LiBrO4·3H2O (P6_3mc, #186) was studied in r2SCAN+rVV10, where its distance to the convex hull equals 93 meV atom⁻¹, its cohesive energy (E_coh) equals 3.29 eV atom⁻¹ and its mass per unit volume equals 2.48 g/cm3.
O on Sb's site in Ba2ZnSb2 (Ibam) was studied in r2SCAN+rVV10 with HSE06 band edges (remark: further charges may be stable), where its (+/-) transition level above the valence band equals 0.50 eV and its (+/-) transition level below the conduction band equals 0.30 eV.